In4AlP3As2 in I-4m2 / DFT (r2SCAN) / unit-cell volume: 512.7 Å³ / number of formula units Z: 2 / volume per atom: 25.64 Å³
Ge38BiSb7I8 in R3 / HSEsol / unit cell volume (hexagonal axes, Z = 3): 3813 Å³
ordered Ba0.5Sr1.5Ge in Pmc21 / DFT (r2SCAN) / volume of the unit cell (12 atoms): 421.3 Å³
As4Se5 in P21/m / optPBE-vdW / volume of the unit cell: 530.8 Å³ / number of formula units Z: 2
In2ZnO4 in R3m / MACE-MPA-0 (machine-learned potential) / cell volume V (hexagonal axes): 286.3 Å³ / number of atoms in the cell: 21
MgGeS3 in C2/c / DFT (PBEsol) / unit cell volume: 825.7 Å³ / number of formula units Z: 8
HfSn3O8 in P-42m / DFT (PBE) / cell volume (12 atoms): 140.7 Å³ / volume per atom: 11.73 Å³
Ti2C in Fd-3m / PET-OMAD-S (machine-learned potential) / conventional cell volume: 625.0 Å³ / number of formula units Z: 16
Mg4Sn3 in Immm / hybrid DFT (HSE06) / cell volume V: 327.9 Å³ / number of formula units Z: 2
cesium hexachloropalladate(IV) in Fm-3m / r2SCAN+rVV10 / volume of the unit cell (Z = 4): 1035 Å³ / volume per atom: 28.76 Å³
Sc3TiO in Pm-3m / DFT (PBEsol) (remark: not the ground state) / cell volume: 85.29 Å³ / number of formula units Z: 1
BeZnSiGeAs4 in P1 / hybrid DFT (HSE06) / volume of the conventional unit cell (Z = 3): 495.7 Å³ / volume per atom: 20.65 Å³